Calculated properties

## NaBaHgBi (No. 216), ε_biax = +0.5% in the (111) plane
r²SCAN results
volume: 33.9 Å³ per atom

## Ca4NiSn8 (No. 25)
r²SCAN results
DOS at EF with SOC: 0.50 per eV per atom

## SbAt3 (No. 148), two-dimensional crystal, 3-layer stack
rVV10 results
cleavage energy: 0.34 J/m2

## ordered CdSn0.5Si0.5P2 (No. 82)
r²SCAN results
bulk/shear modulus ratio: 2.02
speed of longitudinal sound waves: 5.24 km s⁻¹
transverse sound velocity: 2.86 km s⁻¹
Debye-averaged speed of sound: 3.19 km s⁻¹
Debye temperature: 332 K
κ_min: 0.75 W/(m K)

## CoNi3Al3 (No. 44), (100)-oriented surface, 6.6 Å slab
r²SCAN results
degree of spin polarisation around EF: -33.02 %
largest local magnetic moment (spin contribution): 1.886 μB

## CH4O2N2 (No. 19)
r2SCAN+rVV10 results
average volume of carbon atoms by Bader partitioning: 3.8 Å³
average volume of hydrogen atoms by Bader partitioning: 2.3 Å³
average volume of oxygen atoms by Bader partitioning: 16.8 Å³
average volume of nitrogen atoms by Bader partitioning: 12.1 Å³

## Y6PdTe2 (No. 62), (101)-oriented surface, terminated by Y over Y and Y
r2SCAN+rVV10 results
surface energy σ: 1.06 J/m2

## Cu2VO4(OH) (P212121)
r2SCAN shifted to the HSE06 gap results
real part of the refractive index for E ∥ a at 589 nm: 2.09
refractive index n along [010] at λ = 589 nm: 2.24
refractive index nc at 589 nm: 2.16

## Y6Mg5Bi (No. 71)
r²SCAN results
4d-projected local density of states at the Fermi level per eV per yttrium atom: 1.13
6s-projected local density of states at the Fermi level per eV per bismuth atom: 0.003
6p-projected local density of states at the Fermi level per eV per bismuth atom: 0.082

## tetragonal CoS, double counting: fixed, bands: r2scan, kelvin: 600
r2SCAN+DMFT at 600 K with a fixed double counting results
proportion of states on the magnetic ions at the poorer edge of the DMFT band gap, defined as 0 if the gap is absent or set by a broad band: 0.00 %

## 4H-SiC, gallium on the carbon site, Wyckoff 2b, x = 1/3, y = 2/3, z = 0.44, at the chemical potential limit most favourable to the defect
r2SCAN with HSE06 band edges results
remark: further charges may be stable
E_f(q = +3, EF = E_VBM): 3.85 eV
E_f(q = +2, EF = E_VBM): 3.97 eV
E_f(q = +1, EF = E_VBM): 4.70 eV
E_f(q = 0, EF = E_VBM): 6.02 eV
E_f(q = -1, EF = E_VBM): 7.83 eV

## C14H26N2O12Zn (No. 2)
r2SCAN+rVV10 results
hole mass along an axis tilted 16° from [01−1]: 10 mₑ
mh* (24° from b*): 14 mₑ

## Sr3CaIrO6 (No. 167)
r²SCAN results
r.m.s. amplitude of thermal vibration of O along the c-axis at T = 298 K: 0.077 Å
O RMS displacement ⊥ c at 298 K: 0.087 Å

## Sr2BiF2 (I4/mmm)
r²SCAN results
nearest-neighbour Sr–F distance: 2.47 Å
nearest-neighbour Sr–Bi distance: 3.62 Å

## ordered MgSiAs0.5P1.5 (No. 5), electron carriers
r2SCAN+SOC results
Seebeck coefficient at 600 K and a carrier concentration of 1e+18 cm⁻³: -456 μV/K
Seebeck coefficient at 600 K and a carrier concentration of 1e+19 cm⁻³: -263 μV/K
Seebeck coefficient at 600 K and a carrier concentration of 1e+20 cm⁻³: -115 μV/K

## LuZrF7 (P21)
r2SCAN shifted to the HSE06 gap results
direct absorption onset at α = 1 μm⁻¹: 8.51 eV
theoretical onset energy in excess of the band gap Eg: 0.14 eV
direct absorption onset at α = 10 μm⁻¹: 8.73 eV
direct-transition absorption coefficient α(589 nm): 0.00 per μm
photovoltaic efficiency limit of a 0.5 μm film from direct optical transitions: 0.0 %